Simulation summary

Within r2SCAN+rVV10, BaAl (space group P63/mmc) is found to have an interband imaginary permittivity ε″ at 0.5 eV of 34, an interband imaginary permittivity ε″ at 0.75 eV of 23, an interband imaginary permittivity ε″ at 1 eV of 18, an interband imaginary permittivity ε″ at 1.25 eV of 20, an interband imaginary permittivity ε″ at 1.5 eV of 15 and an interband imaginary permittivity ε″ at 2 eV of 13.
a RhTe2 contact to MoSSe monolayer (S side down) was studied in r2SCAN+rVV10, where its unrelaxed separation energy per unit area equals 0.322 J/m², its interface distance d equals 3.29 Å, its contact work function equals 5.20 eV and its sheet-induced vacuum level shift equals -0.913 eV.
Within r²SCAN, Cu3ZnGa2Si5AsP12 (space group P1) is found to have a V/N of 18.4 Å^3/atom.
Within HSE06, Al on Si's site in forsterite (Mg2SiO4) (space group Pnma) (remark: further charges may be stable) is found to have a transition level ε(-1/0) measured from the VBM of 1.17 eV and a transition level ε(-1/0) measured down from the CBM of 5.53 eV.
Within rVV10, O1-NiO2 (space group P-3m1) (+4.5% shear strain between [11-20] and [0001]) (remark: doubtful: it relaxed to a cell whose proportions differ from the given one's by over 8%) is found to have a lowest Γ-point phonon frequency excluding acoustic modes (imaginary reported as negative) of 470.7 cm^-1.
Within HSE06 + spin-orbit coupling, conduction electrons in Ca2MgMoN4 (space group Pmn21) is found to have a thermopower S with 1e+18 carriers/cm³ at room temperature of -650 μV K⁻¹, a thermopower S with 1e+19 carriers/cm³ at room temperature of -452 μV K⁻¹, a thermopower S with 1e+20 carriers/cm³ at room temperature of -255 μV K⁻¹ and a thermopower S with 1e+21 carriers/cm³ at room temperature of -91 μV K⁻¹.
Within r2SCAN with HSE06 band edges, Zn vacancy in Hg2ZnS3 (space group Cmc21) (in the growth that favours it most) (remark: further charges may be stable) is found to have a defect formation energy E^f for a mid-gap Fermi level of 1.48 eV.
Within r2SCAN+rVV10, amorphous Si oxynitride with 5% N (remark: a learned potential made the glass; the cells have voids) is found to have a harmonic heat capacity at 500 K of 0.968 J g⁻¹ K⁻¹ and a harmonic heat capacity at 600 K of 1.04 J g⁻¹ K⁻¹.
Within r2SCAN+rVV10, MgCd3S4 (space group Pmn21) is found to have a ρ of 4.17 g/cm3, an energy relative to the most stable decomposition products of 13 meV atom⁻¹ and an atomization energy per atom of 3.27 eV per atom.
C20H14O10Zn (space group P-1) was studied in r2SCAN+rVV10, where its mean Bader charge on zinc atoms equals 1.46 e, its mean Bader charge on hydrogen atoms equals 0.26 e, its mean Bader charge on carbon atoms equals 0.37 e and its mean Bader charge on oxygen atoms equals -1.24 e.
potassium strontium carbonate fluoride (KSr(CO3)F) (space group P-6m2) was studied in r²SCAN (remark: has imaginary modes; without LO-TO splitting), where its highest Γ-point phonon frequency equals 1442 cm^-1.
Within r²SCAN, Sn5C (space group R-3m) is found to have a V/N of 32.5 Å^3/atom.
Within r²SCAN, Zr2Pd4Cu3 (space group C2/m) is found to have an elastic stiffness C46 of 7.7 GPa.
Within r2SCAN+U, YCr(BO3)2 (space group R-3) is found to have a √⟨u_c²⟩ of O at 298 K of 0.089 Å and a r.m.s. amplitude of thermal vibration of O transverse to the c-axis at T = 298 K of 0.072 Å.
Within r2SCAN with HSE06 band edges, Dy on Sr's site in Sr7Zr(BO3)6 (space group R-3) (site 3a at 0 0 0) (remark: further charges may be stable; 4f levels left out) is found to have a transition level ε(0/+1) measured from the VBM of 4.43 eV and a transition level ε(0/+1) measured down from the CBM of 1.43 eV.
an YZr2N(021) slab (space group Cmmm) was studied in r²SCAN, where its surface energy per unit area equals 1.60 J/m².
Within MACE-MPA-0 (machine-learned potential), the point defect In_Ru in ruthenium monoboride (RuB) (space group P-6m2) (1 in 18) is found to have a substitution energy E_sub of 3.20 eV.
Ga2TeS4 (space group I4/m) was studied in r2SCAN+rVV10, where its V/N equals 23.0 Å^3/atom.
Within r²SCAN, CaLa2Ag6 (space group P6/mmm) is found to have an interband imaginary permittivity ε″ at 0.5 eV of 73, an interband imaginary permittivity ε″ at 0.75 eV of 48, an interband imaginary permittivity ε″ at 1 eV of 35, an interband imaginary permittivity ε″ at 1.25 eV of 28, an interband imaginary permittivity ε″ at 1.5 eV of 18 and an interband imaginary permittivity ε″ at 2 eV of 9.3.
non-crystalline B23.5Si13.8O62.8 was studied in r2SCAN with HSE06's shift (remark: a learned potential made the glass), where its calculated Tauc bandgap Eg equals 8.201 eV and its index of refraction (n) for 633 nm light equals 1.478.
Within r²SCAN, FeNi4Rh (space group P6/mmm) is found to have a R(450 nm) of 68 %, a R(550 nm) of 66 %, a R(633 nm) of 67 % and a R(650 nm) of 68 %.
Within r²SCAN, Y2CS (space group R3m) is found to have a directionally averaged hole effective mass (harmonic mean) of 0.444 m_0.
Within r2SCAN+U, YWO4 (space group Cmmm) is found to have a splitting between the top valence band and the next same-spin band of 0.00 eV.
Y3Mg3CuZnGa (space group P-6) was studied in r²SCAN, where its formation enthalpy equals -0.38 eV per atom.